[r²SCAN+rVV10] CaB2O4 (001) grown on TiPtGe (110): work of separation = 0.95 J/m², shortest distance across = 1.91 Å, interface dipole = -0.91 eV
[r2SCAN] Ti9Sn2Si2C6 (space group R-3m, No. 166): calculated band gap = 0.0 eV
[r²SCAN+rVV10] C8H10Br3Cu2NO2 (space group P-1, No. 2): mean Bader charge (N) = -1.34 e, mean Bader charge (H) = 0.11 e, mean Bader charge (Cu) = 0.48 e, mean Bader charge (C) = 0.42 e, mean Bader charge (O) = -1.19 e, mean Bader charge (Br) = -0.57 e
[r²SCAN+rVV10] CaSn2N2 (space group R-3m, No. 166): field gradient Vzz (N) = -1.74 ×10²¹ V/m², field gradient's asymmetry (N) = 0.00, quadrupole coupling size (N) = 0.858 MHz, highest NQR line (N) = 0.643 MHz